Computed values

| Formula | Symmetry | System | Method | E_f [eV atom⁻¹] |
|---|---|---|---|---|
| CsAuC2 | No. 131 | - | DFT-PBEsol | 0.2 |
| OsAl2 | No. 139 | structure relaxed at the r²SCAN level | RPA | -0.6 |